DFT results

PET-OMAD-S+D3(BJ) (machine-learned potential) gives cubic BaTiO3 (Pm-3m) a unit-cell volume (5 atoms) of 61.48 Å³.
DFT (r2SCAN) predicts that Al1 Ge1 Mn4 Sn1 (P4/nmm, no. 129) has a unit-cell volume of 221.9 Å³ and a number of formula units Z of 2.
r²SCAN+rVV10 predicts that C2H5N3O4S2 (P212121, no. 19) has a unit-cell volume (64 atoms) of 670.7 Å³.
DFT (r2SCAN) gives Rh2PtAl (Cmmm) a unit-cell volume of 112.2 Å³ and a number of atoms in the cell of 8.
DFT (r2SCAN) predicts that Bi2 H1 Na5 (Immm, no. 71) has a unit-cell volume of 441.6 Å³, a number of formula units Z of 2 and a volume per atom of 27.60 Å³.
DFT (r2SCAN) gives Au2 Ga2 In1 (P63/mmc, no. 194) a unit-cell volume of 201.8 Å³ and a number of formula units Z of 2.
DFT-PBEsol gives Mg2ZnCd3O6 (P1) a unit-cell volume (Z = 1) of 165.6 Å³.
DFT-PBEsol predicts that Au1 Ni5 (Cmmm, no. 65) has a unit-cell volume (Z = 2) of 138.2 Å³.
DFT (r2SCAN) gives Hf2 O8 Si1 Sn1 (I-4m2, no. 119) a unit-cell volume of 284.4 Å³ and a number of formula units Z of 2.
DFT (r2SCAN) gives N7 Si4 Sr1 Y1 (P63mc, no. 186) a unit-cell volume (26 atoms) of 307.6 Å³.
PET-MAD-S 1.6 (machine-learned potential) predicts that Al1 W1 (P4/nmm, no. 129) has a unit-cell volume (4 atoms) of 61.56 Å³.
DFT-PBEsol predicts that C3 Hf3 N1 Zr1 (Amm2, no. 38) has a unit-cell volume of 194.6 Å³, a number of formula units Z of 2 and a volume per atom of 12.16 Å³.
SCAN predicts that rocksalt barium monoxide (Fm-3m, no. 225) has a unit-cell volume (Z = 4) of 169.7 Å³.
PET-OMat-S (machine-learned potential) predicts that Al2 La1 Sb2 (P-3m1, no. 164) has a unit-cell volume (5 atoms) of 136.5 Å³.
r²SCAN+rVV10 predicts that Na2 S6 Sn2 Zn1 (Fdd2, no. 43) has a unit-cell volume of 2209 Å³, a number of formula units Z of 8 and a volume per atom of 25.10 Å³.
r²SCAN+rVV10 predicts that Ga1 Ni1 Ti2 (P4/mmm, no. 123) has a unit-cell volume of 56.65 Å³ and a number of formula units Z of 1.
BEEF-vdW gives C3 Nb1 Ta3 W2 (P3m1, no. 156) a unit-cell volume of 121.6 Å³ and a number of atoms in the cell of 9.
DFT (r2SCAN) predicts that H4 Mg1 V1 (P4/mmm, no. 123) has a unit-cell volume of 43.62 Å³ and a number of formula units Z of 1.
PET-MAD-S 1.6 (machine-learned potential) predicts that Cd2 Hg2 Se5 Zn1 (Cm, no. 8) has a unit-cell volume of 556.8 Å³, a number of formula units Z of 2 and a volume per atom of 27.84 Å³.
r²SCAN+rVV10 gives C5 Sc8 (C2/m, no. 12) a unit-cell volume (Z = 2) of 420.4 Å³.
DFT (LDA) gives In4NP2As (Pmm2) a unit-cell volume (8 atoms) of 182.9 Å³.
PET-OMat-S (machine-learned potential) gives Fe3 Mn1 Ni3 Pt1 (P-4m2, no. 115) a unit-cell volume (8 atoms) of 89.40 Å³.
MACE-MPA-0 (machine-learned potential) predicts that C4 Hf2 Mo1 Nb1 (Cmm2, no. 35) has a unit-cell volume of 192.7 Å³, a number of formula units Z of 2 and a volume per atom of 12.04 Å³.
DFT (LDA) gives antifluorite dimagnesium germanide a unit-cell volume (Z = 4) of 253.4 Å³ and a volume per atom of 21.11 Å³.
DFT-PBEsol predicts that V1 W2 (C2/m, no. 12) has a unit-cell volume of 176.9 Å³ and a number of formula units Z of 4.
DFT (r2SCAN) predicts that paramontroseite vanadium(IV) oxide has a unit-cell volume of 126.6 Å³, a number of atoms in the cell of 12 and a volume per atom of 10.55 Å³.
rigid-ion Morse (force field) predicts that O4 Si1 Sn1 (C2/c, no. 15) has a unit-cell volume of 441.6 Å³ and a number of formula units Z of 4.
SevenNet-0 (machine-learned potential) predicts that Ga1 In1 P1 Sb1 (Pmm2, no. 25) has a unit-cell volume of 112.1 Å³, a number of atoms in the cell of 4 and a volume per atom of 28.01 Å³.
hybrid DFT (HSE06) predicts that Al1 Ga1 In1 N3 (Cm, no. 8) has a unit-cell volume of 146.7 Å³, a number of atoms in the cell of 12 and a volume per atom of 12.22 Å³.
r²SCAN+rVV10 predicts that Cs1 K1 Sn2 (C2/c, no. 15) has a unit-cell volume of 1390 Å³, a number of atoms in the cell of 32 and a volume per atom of 43.44 Å³.
DFT-PBEsol predicts that Ca2 La3 Si3 (P63/mcm, no. 193) has a unit-cell volume (16 atoms) of 442.6 Å³.
DFT (LDA) gives 2H-lead diiodide (P-3m1, no. 164) a unit-cell volume of 117.4 Å³, a number of atoms in the cell of 3 and a volume per atom of 39.13 Å³.